Computed values

Task: estimate the r²SCAN result for Sr3Al2SnSi in No. 44.
Answer: states at Fermi level with spin-orbit coupling 0.28 per eV per atom

Q: What does r2SCAN+rVV10 give for CuAlBrCl3 in No. 1?
A: The nearest neighbours (Al–Cl) is 2.16 Å, the nearest neighbours (Al–Br) is 2.31 Å and the nearest neighbours (Cu–Cl) is 2.31 Å.